r2SCAN+rVV10 run on amorphous Zr41Hf37La22 oxide (remark: a learned potential made the glass) finished: phonon heat capacity Cv(500 K) in the harmonic approximation = 0.396 J/(g K), phonon heat capacity Cv(600 K) in the harmonic approximation = 0.408 J/(g K)
r2SCAN+rVV10 run on amorphous Ta0.59Lu0.22Si0.19O2.19 (remark: a learned potential made the glass) finished: phonon heat capacity Cv(100 K) in the harmonic approximation = 0.135 J/(g K), phonon heat capacity Cv(150 K) in the harmonic approximation = 0.195 J/(g K), phonon heat capacity Cv(200 K) in the harmonic approximation = 0.243 J/(g K), phonon heat capacity Cv(250 K) in the harmonic approximation = 0.280 J/(g K), phonon heat capacity Cv(300 K) in the harmonic approximation = 0.308 J/(g K), phonon heat capacity Cv(400 K) in the harmonic approximation = 0.347 J/(g K)
r2SCAN+rVV10 run on amorphous aluminum silicon boron oxynitride (Si/(Al+Si+B) = 0.25, B/(Al+Si+B) = 0.11, N/(N+O) = 0.39) (remark: a learned potential made the glass) finished: phonon heat capacity Cv(500 K) in the harmonic approximation = 1.02 J/(g K), phonon heat capacity Cv(600 K) in the harmonic approximation = 1.08 J/(g K)
r2SCAN+rVV10 run on amorphous lanthanum hafnium aluminum zirconium oxynitride (Hf/(La+Hf+Al+Zr) = 0.26, Al/(La+Hf+Al+Zr) = 0.24, Zr/(La+Hf+Al+Zr) = 0.21, N/(N+O) = 0.06) (remark: a learned potential made the glass) finished: phonon heat capacity Cv(100 K) in the harmonic approximation = 0.153 J/(g K), phonon heat capacity Cv(150 K) in the harmonic approximation = 0.229 J/(g K), phonon heat capacity Cv(200 K) in the harmonic approximation = 0.288 J/(g K), phonon heat capacity Cv(250 K) in the harmonic approximation = 0.333 J/(g K), phonon heat capacity Cv(300 K) in the harmonic approximation = 0.365 J/(g K), phonon heat capacity Cv(400 K) in the harmonic approximation = 0.406 J/(g K)
r2SCAN+rVV10 run on amorphous Zr0.46Sc0.22Hf0.18Al0.14O1.82 (remark: a learned potential made the glass) finished: phonon heat capacity Cv(100 K) in the harmonic approximation = 0.165 J/(g K), phonon heat capacity Cv(150 K) in the harmonic approximation = 0.265 J/(g K), phonon heat capacity Cv(200 K) in the harmonic approximation = 0.344 J/(g K), phonon heat capacity Cv(250 K) in the harmonic approximation = 0.403 J/(g K), phonon heat capacity Cv(300 K) in the harmonic approximation = 0.446 J/(g K), phonon heat capacity Cv(400 K) in the harmonic approximation = 0.501 J/(g K)
r2SCAN run on amorphous Fe60Co28B6Zr6 (remark: a learned potential made the glass) finished: phonon heat capacity Cv(100 K) in the harmonic approximation = 0.234 J/(g K), phonon heat capacity Cv(150 K) in the harmonic approximation = 0.318 J/(g K), phonon heat capacity Cv(200 K) in the harmonic approximation = 0.362 J/(g K), phonon heat capacity Cv(250 K) in the harmonic approximation = 0.387 J/(g K), phonon heat capacity Cv(300 K) in the harmonic approximation = 0.402 J/(g K), phonon heat capacity Cv(400 K) in the harmonic approximation = 0.419 J/(g K)
r2SCAN+rVV10 run on amorphous Hf0.59Ge0.22Ta0.19O2.1 (remark: a learned potential made the glass) finished: phonon heat capacity Cv(100 K) in the harmonic approximation = 0.129 J/(g K), phonon heat capacity Cv(150 K) in the harmonic approximation = 0.190 J/(g K), phonon heat capacity Cv(200 K) in the harmonic approximation = 0.238 J/(g K), phonon heat capacity Cv(250 K) in the harmonic approximation = 0.274 J/(g K), phonon heat capacity Cv(300 K) in the harmonic approximation = 0.302 J/(g K), phonon heat capacity Cv(400 K) in the harmonic approximation = 0.338 J/(g K)
r2SCAN run on amorphous Ni50B40Mo10 (remark: a learned potential made the glass) finished: phonon heat capacity Cv(500 K) in the harmonic approximation = 0.526 J/(g K), phonon heat capacity Cv(600 K) in the harmonic approximation = 0.540 J/(g K)